Calculated properties

1. Ba2ScAlS5 (space group Cmc21, orthorhombic), at 300 K: r²SCAN+rVV10 frequency below which heat is carried in 100 nm grains (50%) 61 cm-1, frequency below which heat is carried in 100 nm grains (90%) 200 cm-1
2. Y3Pd4Ga2 (space group C2/m): r2SCAN electrons per atom (filled shells, Y 4d) 1.9, band centre from the Fermi level (filled shells, Y 4d) -2.39 eV, electrons per atom (filled shells, Pd 4d) 9.3, band centre from the Fermi level (filled shells, Pd 4d) -3.31 eV, electrons per atom (filled shells, Ga 4s) 1.2, band centre from the Fermi level (filled shells, Ga 4s) -6.65 eV
3. MnGaGe (space group I4/mmm), (001) surface, 11.5 Å film: PBEsol+DMFT largest lasting moment of a d shell in the paramagnet 2.844 μB, largest instantaneous moment of a d shell 3.183 μB
4. Rb2CrPu3O12 (space group C2/m, monoclinic): r²SCAN+U mean Bader charge (Rb) 0.92 e, mean Bader charge (Cr) 1.98 e, mean Bader charge (Pu) 2.72 e, mean Bader charge (O) -1.00 e
5. KNaGdScS4 (space group P2/m): Meep, on r²SCAN with the gap of HSE06 wire-grid extinction ratio at 193 nm 59.3 dB, wire-grid transmittance at 193 nm 28 %
6. Ca3PtSi3 (space group C2/m, monoclinic): r2SCAN (remark: metallic, and in good metals electrons carry most of the heat) bulk over shear modulus 1.58, longitudinal sound speed 5.40 km/s, transverse sound speed 3.17 km/s, mean sound speed 3.51 km/s, Debye temperature 376 K, minimum lattice thermal conductivity 0.84 W/(m K)
7. BaPdAgSb2 (space group P4/nmm, tetragonal): r²SCAN+rVV10 interband ε2 (0.5 eV) 78, interband ε2 (0.75 eV) 44, interband ε2 (1 eV) 22, interband ε2 (1.25 eV) 10, interband ε2 (1.5 eV) 7.7, interband ε2 (2 eV) 5.7
8. Pb2BrClF2 (space group P4/nmm, tetragonal): r²SCAN+rVV10 bulk modulus 52 GPa